Na2Bi2Te3Se in No. 44 was studied in LDA, where its conventional cell volume equals 468.7 Å³, its number of formula units Z equals 2 and its volume per atom equals 29.30 Å³.
Within HSE06, TlNO2 in P3121 is found to have a conventional cell volume of 211.4 Å³ and a number of atoms in the cell of 12.
Nb15Rh in Pm-3m was studied in r2SCAN, where its conventional cell volume (16 atoms) equals 282.7 Å³ and its volume per atom equals 17.67 Å³.
nickel monoxide in No. 131 was studied in MACE-MPA-0 (machine-learned potential), where its conventional cell volume (4 atoms) equals 44.02 Å³.